Task: estimate the PET-OMAD-S (machine-learned potential) result for Pb3CdTe4 [Pmmm].
Answer: cell volume (Z = 1) 254.5 Å³ and volume per atom 31.82 Å³

Q: What does r²SCAN give for monoclinic Bi2In5Mg12 [C2/m]?
A: The cell volume (Z = 2) is 926.1 Å³.

Task: estimate the rev-vdW-DF2 result for tetragonal BiIO2Pb [I4mm].
Answer: cell volume 225.4 Å³ and number of atoms in the cell 10

Q: What does SevenNet-l3i5 (machine-learned potential) give for MnFeNi6 [P4/mmm]?
A: The cell volume (8 atoms) is 88.91 Å³.